Calculated properties

We ran DFT-PBEsol on Mg3HgS2Se2 (R3m) (remark: without LO-TO splitting) and found that its ω_max(Γ) is 365 cm^-1.
We ran DFT-PBEsol on monoclinic SrZnP (No. 12) (remark: without LO-TO splitting) and found that its ω_max(Γ) is 261 cm^-1.